Calculated properties

Formula & Symmetry & System & Functional & Result \\
\hline
Y3As2S & No. 71 & - & r²SCAN & plasma frequency 4.25 eV; root-mean-square Fermi velocity 8.17 ×10⁵ m/s; figure of merit ρ0λ 22.6 ×10⁻¹⁶ Ω m²; smallest intraband plasma frequency 3.96 eV; maximum plasma frequency 4.45 eV; electrical resistivity times electron mean free path (ρ·λ) for transport along the best axis 20.9 ×10⁻¹⁶ Ω m² \\
Ba3SrPt2O9 & No. 164 & - & r²SCAN & average atomic basin volume of barium from Bader analysis 23.0 Å^3; average atomic basin volume of strontium from Bader analysis 14.4 Å^3; average atomic basin volume of platinum from Bader analysis 11.5 Å^3; average atomic basin volume of oxygen from Bader analysis 12.9 Å^3 \\
Sr5Rh14B10 & No. 69 & - & r²SCAN & electronic DOS at the Fermi energy 0.18 per eV per atom \\
β-AgCuPO4 & - & (010) surface, terminated by AgCuO2 over O & r²SCAN & vertical relaxation of surface silver (negative towards the centre of the slab) -0.89 Å; vertical relaxation of surface copper (negative towards the centre of the slab) -0.67 Å \\
LiBa2Ag3Sb4 & No. 115 & - & r2SCAN+rVV10 & CIE 1976 lightness 64; CIELAB a* (+ red, − green) 1; colour coordinate b* -8; C* (CIELAB color) 8 \\
Ca2AmSbO6 & No. 7 & - & r²SCAN & mean Bader charge on calcium atoms 1.59 e; mean Bader charge on americium atoms 2.09 e; mean Bader charge on antimony atoms 3.03 e; mean Bader charge on oxygen atoms -1.38 e \\
CoNiZn & No. 164 & - & r²SCAN & atomic volume 12 Å^3/atom \\
CaSc2Se3 & Immm & - & r²SCAN & Ca-3d N(EF) per eV per Ca atom 0.25; Sc-3d N(EF) per eV per Sc atom 1.15; Se-4p N(EF) per eV per Se atom 0.056 \\